Simulation summary

According to PET-OMat-S (machine-learned potential), La2NiSb [Pnma] (-1% uniaxial strain along [001]) has an average volume per atom of 27.8 Å3/atom. At the r2SCAN with spin–orbit coupling level, p-type carriers in BiRhS [P2_13] (remark: The undoped crystal's own electrons and holes change the coefficient by 10 μV/K or more up to 10¹⁹ per cm³ at 600 K and up to 10²⁰ at 900 K, and the second set's often at heavier doping and lower temperature too. Those values hang on the gap, and on giving electrons and holes the same relaxation time. r2SCAN usually makes a gap too narrow. HSE06 gives these bands a gap of 0.74 eV) shows a Seebeck coefficient (1e+18 cm⁻³ doping, 600 K) of 243 μV K⁻¹, a Seebeck coefficient (1e+19 cm⁻³ doping, 600 K) of 390 μV K⁻¹, a Seebeck coefficient (1e+20 cm⁻³ doping, 600 K) of 246 μV K⁻¹ and a Seebeck coefficient (1e+21 cm⁻³ doping, 600 K) of 90 μV K⁻¹.